Computed values

| Crystal | Symmetry | Method | Result |
|---|---|---|---|
| CaNi2Sb2 | I4/mmm | r²SCAN | density of states at the Fermi level with spin-orbit coupling 0.45 per eV per atom |
| Sr3BiFe2O9 | P-3m1 | r2SCAN+U | density of states at the Fermi level with spin-orbit coupling 0.07 per eV per atom |
| NbAgAu | P4/nmm | r²SCAN | density of states at the Fermi level with spin-orbit coupling 0.37 per eV per atom |
| Hf3VRu4 | P4/mmm | r²SCAN | density of states at the Fermi level with spin-orbit coupling 0.25 per eV per atom; SOC-corrected cohesive energy 6.57 eV/atom |
| V5Pt4Ga | P4/mmm | r²SCAN | density of states at the Fermi level with spin-orbit coupling 0.59 per eV per atom |
| Mg2Pd9Te | P4/mmm | r²SCAN | density of states at the Fermi level with spin-orbit coupling 0.84 per eV per atom |
| Sr2Pt3AuAs4 | P-4m2 | r²SCAN | density of states at the Fermi level with spin-orbit coupling 0.32 per eV per atom |
| PtCuIn4 | P4/mmm | r²SCAN | density of states at the Fermi level with spin-orbit coupling 0.35 per eV per atom |
| Mn2Te3 | P63/mcm | r²SCAN | density of states at the Fermi level with spin-orbit coupling 0.33 per eV per atom |
| Ce2TiReN6 | P21/c | r²SCAN | density of states at the Fermi level with spin-orbit coupling 0.38 per eV per atom |
| Ba2RhPtGa6 | R-3m | r²SCAN | density of states at the Fermi level with spin-orbit coupling 0.38 per eV per atom |
| ThTl | Pbcm | r²SCAN | density of states at the Fermi level with spin-orbit coupling 0.79 per eV per atom |
| BaTaO3 | Pm-3m | r²SCAN | density of states at the Fermi level with spin-orbit coupling 0.23 per eV per atom |
| Mg3AuZn8 | R3m | r²SCAN | density of states at the Fermi level with spin-orbit coupling 0.24 per eV per atom |
| CuAu5Bi | P4/mmm | r²SCAN | density of states at the Fermi level with spin-orbit coupling 0.44 per eV per atom |
| Ca3AgSn12 | P4/mmm | r²SCAN | density of states at the Fermi level with spin-orbit coupling 0.38 per eV per atom |